DFT results

compound  space group  system  lab value  theory  remark  result
BaIrSb2  R-3m  -  -  r²SCAN+rVV10  -  E_above_hull 90 meV atom⁻¹; crystal binding energy relative to isolated atoms 4.55 eV/atom; density of states at the Fermi level 0.33 per eV per atom; unrenormalised electronic heat capacity coefficient 3.12 mJ/(mol K²); calculated density 8.83 g/cc; heat of formation with spin-orbit effects included -0.688 eV/atom
ordered Hg0.25Zn0.75O  Pmn21, no. 31  -  -  DFT (r2SCAN)  -  C_V at 50 K 11.0 J/(mol K); C_V at 100 K 20.6 J/(mol K); C_V at 200 K 34.4 J/(mol K); C_V at 298 K 41.2 J/(mol K); C_V at 600 K 47.4 J/(mol K); C_V at 1000 K 49.0 J/(mol K)
cesium bromide (CsBr)  P63/mmc, no. 194  initial space group P63/mmc  CsBr (Pm-3m): standard entropy = 113.1 J/(mol K) (298 K)  PET-OMAD-S (machine-learned potential)  -  S(298.15 K) 117.24 J/(mol K)
CuSn alloyed with Al at 2 of 10 Sn positions  -  -  -  DFT (r2SCAN)  it fails the test of stability  volume change on formation from the elements -2.86 %; formation energy -0.0444 eV/atom; energy with respect to the most stable combination of other phases 0.059 eV/atom
NiSnTeO6  P-31c  -  -  r²SCAN+U  -  C_V at 50 K 15.3 J/(mol K); C_V at 100 K 54.9 J/(mol K); C_V at 200 K 123.3 J/(mol K); C_V at 298 K 162.9 J/(mol K); C_V at 600 K 205.2 J/(mol K); C_V at 1000 K 216.9 J/(mol K)
La2Ni9Ge  Cmmm, no. 65  -  -  DFT (r2SCAN)  -  E_above_hull 0.0 meV atom⁻¹; crystal binding energy relative to isolated atoms 4.80 eV/atom; density of states at the Fermi level 0.68 per eV per atom; unrenormalised electronic heat capacity coefficient 19.3 mJ/(mol K²); calculated density 8.55 g/cc
CdGa2SnAs4  I-42m, no. 121  -  -  r²SCAN+rVV10  -  phonon contribution to the entropy (T = 50 K) 40.0 J/(mol K); phonon contribution to the entropy (T = 100 K) 106.4 J/(mol K); phonon contribution to the entropy (T = 200 K) 213.6 J/(mol K); phonon contribution to the entropy (T = 298 K) 287.2 J/(mol K); phonon contribution to the entropy (T = 600 K) 421.6 J/(mol K); phonon contribution to the entropy (T = 1000 K) 523.2 J/(mol K)
V3W3Mo2  Immm, no. 71  -  -  DFT (r2SCAN)  -  E_above_hull 16 meV atom⁻¹; crystal binding energy relative to isolated atoms 6.24 eV/atom; density of states at the Fermi level 0.49 per eV per atom; unrenormalised electronic heat capacity coefficient 9.28 mJ/(mol K²); calculated density 12.63 g/cc; heat of formation with spin-orbit effects included -0.088 eV/atom
TiAlB4  P6/mmm  +1.5% biaxial strain in the (11-20) plane  -  PBEsol+DMFT  -  Sommerfeld constant 3.138 mJ/(mol K²)
SrGd2O4  Pnma, no. 62  -  -  a learned potential, harmonic, at constant volume, without any electrons' part, on a structure that the potential relaxed and DFT didn't  -  harmonic vibrational heat capacity at T = 298 K using a machine-learning force field (MLFF) 149.1 J/(mol K)
CoIrSe6  P-1, no. 2  -  -  DFT (r2SCAN)  -  E_above_hull 82 meV atom⁻¹; crystal binding energy relative to isolated atoms 3.58 eV/atom; density of states at the Fermi level 0.07 per eV per atom; unrenormalised electronic heat capacity coefficient 1.28 mJ/(mol K²); calculated density 7.62 g/cc; heat of formation with spin-orbit effects included -0.205 eV/atom
Ni5Zn2AlB2  P4/mbm, no. 127  -  -  DFT (r2SCAN)  -  E_above_hull 72 meV atom⁻¹; crystal binding energy relative to isolated atoms 4.51 eV/atom; density of states at the Fermi level 0.47 per eV per atom; unrenormalised electronic heat capacity coefficient 11.0 mJ/(mol K²); calculated density 7.54 g/cc
melt-quenched amorphous Zr-Hf-La-O-N (cation ratio Zr:Hf:La = 58:27:15, N/(N+O) = 0.28)  -  -  -  r²SCAN+rVV10  a learned potential made the glass  phonon contribution to the entropy at room temperature 2.47 k_B per atom; zero-point energy per atom 65.4 meV atom⁻¹
MgRuAl4  Pmma, no. 51  -  -  DFT (r2SCAN)  -  E_above_hull 56 meV atom⁻¹; crystal binding energy relative to isolated atoms 4.08 eV/atom; density of states at the Fermi level 0.26 per eV per atom; unrenormalised electronic heat capacity coefficient 3.60 mJ/(mol K²); calculated density 3.96 g/cc
Li7Mg  Fm-3m, no. 225  -  -  DFT (r2SCAN)  -  E_above_hull 2 meV atom⁻¹; crystal binding energy relative to isolated atoms 1.60 eV/atom; density of states at the Fermi level 0.50 per eV per atom; unrenormalised electronic heat capacity coefficient 9.36 mJ/(mol K²); calculated density 0.73 g/cc
ZrTi2N4  Cmcm  -  -  PET-MAD, harmonic, at constant volume, on a structure that the potential relaxed and DFT didn't  -  harmonic vibrational heat capacity at T = 298 K using a machine-learning force field (MLFF) 127.4 J/(mol K)